First-principles data

compound	space group	functional	result
hexagonal NiMn3Sc2	No. 194	DFT (r2SCAN)	elastic modulus c11 144 GPa; elastic modulus c12 34.1 GPa; elastic modulus c13 46.1 GPa; elastic modulus c33 191 GPa; elastic modulus c44 62.8 GPa
monoclinic FeFrI3	No. 15	r2SCAN+U+rVV10	mean atomic volume 39 Å³/atom
BeGeAs2	I-42d	DFT (r2SCAN)	slope of Eg versus pressure -18.6 meV/GPa; computed V(dE_g/dV) 1.43 eV; computed V(∂Eg^dir/∂V) 1.64 eV; bulk modulus B 77.0 GPa
tetragonal Zn3HgTe4	No. 121	DD-RSH-CAM with spin-orbit coupling	computed band-gap energy 1.7 eV